Computed values

Q: What does G₀W₀@r2SCAN give for Nb4ZrSr2O9 (P4/mmm)?
A: The narrowing of the bands at the Fermi level by G0W0 from r2SCAN is -4 %, the occupied bandwidth by G0W0 from r2SCAN is 9.03 eV and the quasiparticle weight Z at the Fermi level by G0W0 from r2SCAN is 0.646.